DFT results

[r2SCAN+rVV10] barium praseodymium aluminum selenide BaPrAlSe₄ in P2₁/m: ΔE(VB1–VB2) = 0.22 eV
[DFT (r2SCAN)] calcium silver phosphide CaAgP in P2₁/m: ΔE(VB1–VB2) = 0.52 eV
[r2SCAN+rVV10] C19H20O4 in P1: ΔE(VB1–VB2) = 0.01 eV
[r2SCAN+rVV10] C₂₄H₂₂I₆S₆ in P-1: ΔE(VB1–VB2) = 0.07 eV
[r2SCAN+rVV10] C12H15N5O3 in P-1: ΔE(VB1–VB2) = 0.12 eV
[r2SCAN+rVV10] barium promethium silver telluride BaPmAgTe₃ in Cmcm: ΔE(VB1–VB2) = 0.00 eV
[r2SCAN+rVV10] Li3YI6 in C2: ΔE(VB1–VB2) = 0.00 eV
[DFT (r2SCAN)] sodium dysprosium yttrium sulfide Na₂DyYS₄ in P2/m: ΔE(VB1–VB2) = 0.00 eV
[DFT (r2SCAN)] calcium zirconium nitride Ca₇ZrN₆ in Ibam: ΔE(VB1–VB2) = 0.00 eV
[DFT (r2SCAN)] HfZrNi2Sn2 in Pm: ΔE(VB1–VB2) = 0.00 eV
[r2SCAN+rVV10] potassium sodium indium bromide KNaIn₂Br₄ in P2/m: ΔE(VB1–VB2) = 0.45 eV
[r2SCAN+rVV10] CsRbSb₂Se₄ in C2: ΔE(VB1–VB2) = 0.16 eV
[DFT (r2SCAN)] Zr₂ON₂ in Pnma: ΔE(VB1–VB2) = 0.38 eV
[DFT (r2SCAN)] RaSeO3 in P21/m: ΔE(VB1–VB2) = 0.00 eV
[r2SCAN+rVV10] Ba₄SeS₃ in P2/m: ΔE(VB1–VB2) = 0.26 eV
[DFT (r2SCAN)] cobalt gold sulfide CoAuS₂ in P6₃/mmc: ΔE(VB1–VB2) = 0.00 eV